First-principles data

With PET-OMat-S (machine-learned potential), we obtain for CuFePb in P4/nmm, No. 129 an elastic stiffness c44 of 36.26 GPa and a Poisson's ratio from the Hill-averaged bulk and shear moduli of 0.329.
Calculations on BaNi3Zn2 in P6/mmm, No. 191 with PET-OMat-S (machine-learned potential) yield an elastic stiffness c44 of 41.96 GPa and a Poisson's ratio from the Hill-averaged bulk and shear moduli of 0.297.
With MACE-MPA-0 (machine-learned potential), we obtain for CsSmO2 in R-3m an elastic stiffness c44 of 21.44 GPa, a Poisson's ratio from the Hill-averaged bulk and shear moduli of 0.268, a longitudinal sound velocity vl (polycrystalline) of 4.248 km/s, a polycrystalline shear wave velocity of 2.393 km/s and an elastic Debye temperature θD of 291.4 K.
With PET-OMAD-S (machine-learned potential), we obtain for Mg2Be3S2Se3 in R3m, No. 160 an elastic stiffness c44 of 15.88 GPa, a Poisson's ratio from the Hill-averaged bulk and shear moduli of 0.321, a longitudinal sound velocity vl (polycrystalline) of 5.543 km/s, a polycrystalline shear wave velocity of 2.845 km/s and an elastic Debye temperature θD of 355.2 K.
Calculations on TaTiW2 in Fm-3m, No. 225 with DFT-PBEsol yield an elastic stiffness c44 of 72.58 GPa, a free-carrier plasma energy averaged over all directions of 8.274 eV, a product of resistivity and electron mean free path, averaged over directions of 4.668 10⁻¹⁶ Ω m², a Poisson's ratio from the Hill-averaged bulk and shear moduli of 0.364, a longitudinal sound velocity vl (polycrystalline) of 4.598 km/s and a polycrystalline shear wave velocity of 2.126 km/s.
With PET-OMat-S (machine-learned potential), we obtain for Ti6CrWFe4 in I4/mmm, No. 139 an elastic stiffness c44 of 70.49 GPa, a Poisson's ratio from the Hill-averaged bulk and shear moduli of 0.302, a longitudinal sound velocity vl (polycrystalline) of 6.017 km/s, a polycrystalline shear wave velocity of 3.205 km/s and an elastic Debye temperature θD of 445.3 K.
With DFT-HSE06, we obtain for fcc Al an elastic stiffness c44 of 32.2 GPa and an elastic stiffness c66 of 32.2 GPa. In the lab, Al (Fm-3m) shows a C44 of 28 GPa (fcc, single crystal, 298 K).
Calculations on SrPtPoO6 in P312, No. 149 with PET-MAD-S 1.6 (machine-learned potential) yield an elastic stiffness c44 of 40.25 GPa, a Poisson's ratio from the Hill-averaged bulk and shear moduli of 0.309, a longitudinal sound velocity vl (polycrystalline) of 4.617 km/s, a polycrystalline shear wave velocity of 2.425 km/s and an elastic Debye temperature θD of 327.5 K.
With MACE-MPA-0 (machine-learned potential), we obtain for FePd6Ir in P4/mmm, No. 123 an elastic stiffness c44 of 109.7 GPa, a Poisson's ratio from the Hill-averaged bulk and shear moduli of 0.315, a longitudinal sound velocity vl (polycrystalline) of 4.876 km/s, a polycrystalline shear wave velocity of 2.536 km/s and an elastic Debye temperature θD of 343.7 K.
Calculations on SrIrPdO6 in P312, No. 149 with PET-OMat-S (machine-learned potential) yield an elastic stiffness c44 of 33.91 GPa, a Poisson's ratio from the Hill-averaged bulk and shear moduli of 0.320, a longitudinal sound velocity vl (polycrystalline) of 4.726 km/s, a polycrystalline shear wave velocity of 2.433 km/s and an elastic Debye temperature θD of 333.2 K.
With DFT-PBEsol, we obtain for Y3ScPt4 in P4/mmm, No. 123 an elastic stiffness c44 of 44.46 GPa, a Poisson's ratio from the Hill-averaged bulk and shear moduli of 0.351, a longitudinal sound velocity vl (polycrystalline) of 4.017 km/s, a polycrystalline shear wave velocity of 1.924 km/s and an elastic Debye temperature θD of 238.4 K.
Calculations on LaOs2In2B in P4/mmm, No. 123 with PET-OMat-S (machine-learned potential) yield an elastic stiffness c44 of 69.67 GPa, a Poisson's ratio from the Hill-averaged bulk and shear moduli of 0.241, a longitudinal sound velocity vl (polycrystalline) of 4.685 km/s, a polycrystalline shear wave velocity of 2.736 km/s and an elastic Debye temperature θD of 338.1 K.
With SOGGA, we obtain for CdAl2 in Fm-3m an elastic stiffness c44 of 14.90 GPa and a Poisson's ratio from the Hill-averaged bulk and shear moduli of 0.449.
Calculations on Y2HfRh2 in P4/mbm with MACE-MPA-0 (machine-learned potential) yield an elastic stiffness c44 of 44.14 GPa, a Poisson's ratio from the Hill-averaged bulk and shear moduli of 0.357, a longitudinal sound velocity vl (polycrystalline) of 4.088 km/s, a polycrystalline shear wave velocity of 1.929 km/s and an elastic Debye temperature θD of 231.7 K.
With GFN1-xTB (tight binding), we obtain for ordered AlP0.4As0.6 in I-4m2, No. 119 an elastic stiffness c44 of 41.86 GPa, a Poisson's ratio from the Hill-averaged bulk and shear moduli of 0.301, a Vickers hardness HV from an empirical formula of 4.761 GPa, a longitudinal sound velocity vl (polycrystalline) of 5.835 km/s, a polycrystalline shear wave velocity of 3.114 km/s and an elastic Debye temperature θD of 372.3 K.
With PET-MAD-S 1.6 (machine-learned potential), we obtain for CaScP in P4/nmm, No. 129 an elastic stiffness c44 of 54.97 GPa, a Poisson's ratio from the Hill-averaged bulk and shear moduli of 0.215, a longitudinal sound velocity vl (polycrystalline) of 6.663 km/s, a polycrystalline shear wave velocity of 4.016 km/s and an elastic Debye temperature θD of 473.2 K.
Calculations on SmIr2Sn2 in I4/mmm, No. 139 with MACE-MPA-0 (machine-learned potential) yield an elastic stiffness c44 of 37.45 GPa, a Poisson's ratio from the Hill-averaged bulk and shear moduli of 0.370, a longitudinal sound velocity vl (polycrystalline) of 3.744 km/s, a polycrystalline shear wave velocity of 1.699 km/s and an elastic Debye temperature θD of 205.0 K.
Calculations on Ti2AgZn in I4/mmm with DFT-PBEsol yield an elastic stiffness c44 of 87.11 GPa, a free-carrier plasma energy averaged over all directions of 5.670 eV, a basal-plane Drude plasma energy ħω_p of 6.234 eV, a ħω_p,c of 4.328 eV, a product of resistivity and electron mean free path, averaged over directions of 6.626 10⁻¹⁶ Ω m² and an ab-plane ρ × λ of 5.318 10⁻¹⁶ Ω m².
With PET-OMAD-S (machine-learned potential), we obtain for K5AuO2Te in P4/mmm, No. 123 an elastic stiffness c44 of 7.18 GPa, a Poisson's ratio from the Hill-averaged bulk and shear moduli of 0.293, a longitudinal sound velocity vl (polycrystalline) of 3.304 km/s, a polycrystalline shear wave velocity of 1.789 km/s and an elastic Debye temperature θD of 193.4 K.
Calculations on Cs2K2CdP2 in R-3m with DFT-HSE06 yield an elastic stiffness c44 of 4.51 GPa, a Poisson's ratio from the Hill-averaged bulk and shear moduli of 0.312, a longitudinal sound velocity vl (polycrystalline) of 2.809 km/s, a polycrystalline shear wave velocity of 1.467 km/s and an elastic Debye temperature θD of 141.3 K.
With DFT-r2SCAN, we obtain for Rh2CuGe in Fm-3m an elastic stiffness c44 of 93.90 GPa, a Poisson's ratio from the Hill-averaged bulk and shear moduli of 0.344, a longitudinal sound velocity vl (polycrystalline) of 5.505 km/s, a polycrystalline shear wave velocity of 2.682 km/s and an elastic Debye temperature θD of 381.1 K.
With SevenNet-0 (machine-learned potential), we obtain for TiNb2Si2C5 in P3m1, No. 156 an elastic stiffness c44 of 30.98 GPa, a Poisson's ratio from the Hill-averaged bulk and shear moduli of 0.383, a longitudinal sound velocity vl (polycrystalline) of 7.810 km/s, a polycrystalline shear wave velocity of 3.402 km/s and an elastic Debye temperature θD of 493.7 K.
Calculations on Au3AgIn5 in I-4m2, No. 119 with PET-OMat-S (machine-learned potential) yield an elastic stiffness c44 of 11.76 GPa, a Poisson's ratio from the Hill-averaged bulk and shear moduli of 0.385, a longitudinal sound velocity vl (polycrystalline) of 2.708 km/s, a polycrystalline shear wave velocity of 1.173 km/s and an elastic Debye temperature θD of 136.6 K.
Calculations on ordered KNaSe0.5Te0.5 in P4mm, No. 99 with PET-OMat-S (machine-learned potential) yield an elastic stiffness c44 of 10.16 GPa, a Poisson's ratio from the Hill-averaged bulk and shear moduli of 0.258, a longitudinal sound velocity vl (polycrystalline) of 3.369 km/s, a polycrystalline shear wave velocity of 1.924 km/s and an elastic Debye temperature θD of 198.8 K.